DFT results

Formula; Symmetry; Case; Method; Remark; Energy of formation [eV/atom]; lab value
lanthanum palladium platinum phosphide La₂Pd₂Pt₆P; Amm2; -; DFT-r2SCAN; -; -0.97; -
Na2TeO3; P21/c; -; DFT-r2SCAN; -; -1.63; formation enthalpy = -1003 kJ/mol
BaBPO₅; P3₂21; -; DFT-r2SCAN; -; -2.91; -
thallium actinium sulfide TlAcS₂; R-3m; -; r²SCAN+rVV10; -; -1.73; -
Ta₃Mo intermetallic; Immm; -; DFT-r2SCAN; -; -0.12; -
copper indium oxide Cu₅InO₄; P2/c; -; DFT-r2SCAN; -; -0.75; -
magnesium uranium fluoride MgUF₅; C2/c; -; r²SCAN+U; -; -3.85; -
CaF2-type CoSi₂; -; on the r2SCAN structure; RPA; from ferromagnetic hcp Co; -0.32; formation enthalpy = -0.356 eV/atom (298 K)
copper beryllium aluminum oxide CuBe₃AlO₅; P3m1; -; r²SCAN+U; -; -2.78; -
CsMnSbS₃; Cmcm; -; r²SCAN+rVV10; -; -0.90; -
Ca3In; P63/m; -; DFT-r2SCAN; -; -0.37; -
SnGe2SiO8; C2/m; -; DFT-r2SCAN; -; -2.04; -